[DFT-LDA] magnesium zinc selenide Mg5ZnSe6 (No. 12): volume of the conventional unit cell (Z = 2) = 475.1 Å³
[DFT-LDA] indium phosphide InP: volume of the conventional unit cell = 198.5 Å³, number of formula units Z = 4, volume per atom = 24.82 Å³
[r²SCAN+rVV10] PaOBrCl (R3m): volume of the conventional unit cell (hexagonal axes) = 270.8 Å³, number of formula units Z = 3
[DFT (PBE)] CoCu2Sn intermetallic (No. 123): volume of the conventional unit cell (Z = 1) = 55.09 Å³
[WC] Cs2SrMg2S4 (C2/m): volume of the conventional unit cell = 520.8 Å³, number of formula units Z = 2
[r²SCAN+rVV10] rubidium lutetium tin selenide RbLuSn2Se6 (No. 1): volume of the conventional unit cell (Z = 1) = 315.3 Å³, volume per atom = 31.53 Å³
[r2SCAN meta-GGA] ZnAl2GeAs4 (Cmc21): volume of the conventional unit cell = 727.4 Å³, number of atoms in the cell = 32, volume per atom = 22.73 Å³
[r2SCAN meta-GGA] VCu2Zn (P4/mmm): volume of the conventional unit cell (Z = 4) = 201.3 Å³
[DFT-LDA] NbTi (Pm-3m): volume of the conventional unit cell (2 atoms) = 32.80 Å³
[r2SCAN meta-GGA] Na3Gd(CO3)3 (No. 40): volume of the conventional unit cell = 769.9 Å³, number of formula units Z = 4
[rev-vdW-DF2] Ga2AlN2Sb (No. 186): volume of the conventional unit cell (12 atoms) = 196.4 Å³
[r²SCAN+rVV10] Bi2Se2S (No. 166): volume of the conventional unit cell (hexagonal axes, Z = 3) = 420.9 Å³, volume per atom = 28.06 Å³
[DFT (PBEsol)] tungsten titanium carbide WTiC2 (No. 157): volume of the conventional unit cell (12 atoms) = 132.2 Å³
[MACE-MPA-0 (machine-learned potential)] Mg2TiAl intermetallic (No. 123): volume of the conventional unit cell = 74.11 Å³, number of atoms in the cell = 4
[r2SCAN meta-GGA] ZrHg6Zn intermetallic (No. 225): volume of the conventional unit cell (Z = 4) = 697.6 Å³, volume per atom = 21.80 Å³
[r2SCAN meta-GGA] antifluorite Be2Si: volume of the conventional unit cell = 147.5 Å³, number of formula units Z = 4